DFT results

Co₂FeGa (space group P4/mmm)
functional: r²SCAN
color coordinate L*: 81
a*: 2
b*: -5
chroma in the CIE L*a*b* colour space: 5

KBiP₄O₁₂ (space group P2₁/c)
functional: r²SCAN
elastic stiffness constant C46: -15.4 GPa

KBiTi₂O₆ (space group I4mm)
functional: r2SCAN, at 0 K, by one route
spontaneous electric polarisation (P_s): 120.2 μC/cm2

C8H6IN (space group P-1)
functional: SOGGA11
remark: doubtful: it includes the strain energy of another functional's geometry
formation energy per atom: 0.10 eV per atom

YMoAlC (space group C2/m)
functional: r²SCAN
V/N: 16.2 Å³ per atom

Sr₂LaAg₆ (space group P6/mmm), (101̄0)-oriented surface, 7.1 Å thick layer
functional: PBEsol
remark: doubtful
electronic density of states near the Fermi level (within about 0.2 eV): 0.600 states/eV per atom

cubic V₃Ge (110)/orthorhombic CaH₂ (100) interface
functional: r2SCAN+rVV10
remark: this method failed a lab check: work of separation
interface separation energy: 2.04 J m-2

Gd5O4(SeO3)2Cl3 (space group C2/m)
functional: r²SCAN
V/N: 16.7 Å³ per atom